| compound | method | remark | calculated gap without tail states [eV] |
|---|---|---|---|
| a-Ge37Se63 | HSE06 | a learned potential made the glass | 2.160 |
| amorphous Sb24Ge11.5Ga10S54.5 | HSE06 | a learned potential made the glass | 2.18 |